Calculations on tetragonal AgFePd2 in P4/mmm, #123 with N12 yield a cell volume (Z = 1) of 58.38 Å³. With r2SCAN, we obtain for cubic In2Pt in Fm-3m, #225 a cell volume (Z = 4) of 262.7 Å³ and a volume per atom of 21.89 Å³. Calculations on orthorhombic NbPV in Pnma, #62 with PBE yield a cell volume (12 atoms) of 168.8 Å³. Calculations on orthorhombic CoFe2Ni in Cmcm, #63 with PBEsol yield a cell volume of 175.1 Å³ and a number of atoms in the cell of 16. Calculations on monoclinic AgTe2Y in C2/m, #12 with PET-OMAD-S (machine-learned potential) yield a cell volume (8 atoms) of 218.8 Å³. With optB86b-vdW, we obtain for GaRu3C in Pm-3m a cell volume (Z = 1) of 64.21 Å³. With mBEEF, we obtain for cubic Mg4RbSr in F-43m, #216 a cell volume (24 atoms) of 810.1 Å³. Calculations on cubic AgAsCl6Rb2 in Fm-3m, #225 with rSCAN yield a cell volume of 1093 Å³ and a number of atoms in the cell of 40. Calculations on hexagonal Al2FeNiS5 in P6_3/mmc, #194 with r2SCAN+rVV10 yield a cell volume of 344.5 Å³ and a number of formula units Z of 2. Calculations on cubic barium titanate with PBE yield a cell volume of 65.31 Å³ and a number of formula units Z of 1. With r2SCAN, we obtain for La2GaSi3 in C2 a cell volume (12 atoms) of 266.1 Å³. Calculations on hexagonal As2MnSc6 in P-62m, #189 with PET-OMat-S (machine-learned potential) yield a cell volume of 180.5 Å³ and a number of atoms in the cell of 9. With PBE+D4, we obtain for trigonal ordered In0.25Ga0.75Te in P3m1, #156 a cell volume (8 atoms) of 246.8 Å³. Calculations on TaNbCN in Pm with r2SCAN yield a cell volume (8 atoms) of 108.9 Å³. Calculations on La2PtN2 in I4/mmm with r2SCAN yield a cell volume (10 atoms) of 178.7 Å³. With optB88-vdW, we obtain for Hg4TeSe3 in P-43m a cell volume of 245.9 Å³ and a number of formula units Z of 1. With PET-OMat-S (machine-learned potential), we obtain for tetragonal Ge2HfSn in P-4m2, #115 a cell volume of 118.9 Å³ and a number of atoms in the cell of 4. With PBEsol, we obtain for monoclinic AlCa2In3O8 in Pm, #6 a cell volume of 181.8 Å³ and a number of formula units Z of 1. Calculations on tetragonal Ag3Al in I4/mmm, #139 with MS-PBEl yield a cell volume of 131.9 Å³, a number of atoms in the cell of 8 and a volume per atom of 16.49 Å³. With r2SCAN, we obtain for tetragonal GdH2O2Y in P4/nmm, #129 a cell volume of 307.7 Å³ and a number of formula units Z of 4. With PBEsol, we obtain for CsCl-type LiPd in Pm-3m a cell volume of 25.39 Å³ and a number of atoms in the cell of 2. With AM05, we obtain for monoclinic Ag2C4KN4Na in P2/m, #10 a cell volume (12 atoms) of 261.8 Å³. With r2SCAN+rVV10, we obtain for orthorhombic GeHgTe in Imm2, #44 a cell volume of 366.1 Å³ and a number of formula units Z of 4. Calculations on orthorhombic Pb2Y in Cmcm, #63 with PBE yield a cell volume of 348.6 Å³ and a number of formula units Z of 4.